Computed values

[G0W0 with spin-orbit coupling] NH4GeBO4 (Pna21): theoretical band gap Eg = 7.66 eV
[DFT-r2SCAN] Ca3Cu4Sn4 (Immm): theoretical band gap Eg = 0.00 eV
[DFT-r2SCAN] BaPr2PtO5 (P4/mbm) (remark: 4f levels left out): theoretical band gap Eg = 2.76 eV
[DFT-HSE06] Hf6TaNbAl4 (C2/m): theoretical band gap Eg = 0.00 eV